Calculated properties

Within DFT (LDA), MgSnBr6 in #148 is found to have a unit cell volume (hexagonal axes, 24 atoms) of 637.2 Å³. Within DFT-r2SCAN, AuRh7 in #225 is found to have a unit cell volume (Z = 4) of 453.4 Å³ and a volume per atom of 14.17 Å³. Within DFT-r2SCAN, ScMgAu2Si2 in P-6m2 is found to have a unit cell volume (Z = 1) of 104.9 Å³. α-Al2O3 in R-3c was studied in SevenNet-l3i5 (machine-learned potential), where its volume of the unit cell (hexagonal axes) equals 262.5 Å³ and its number of formula units Z equals 6. Within r2SCAN+rVV10, PaSb2 in #129 is found to have a cell volume (Z = 2) of 162.2 Å³. B2 NiMn in Pm-3m was studied in DFT-PBEsol, where its cell volume V (2 atoms) equals 23.73 Å³ and its volume per atom equals 11.87 Å³. Within DFT-r2SCAN, Sc11Co4Ga9 in Cmmm is found to have a volume of the conventional unit cell (48 atoms) of 831.8 Å³. PbSe2 in #140 was studied in PET-MAD-S 1.6 (machine-learned potential), where its cell volume (12 atoms) equals 328.9 Å³.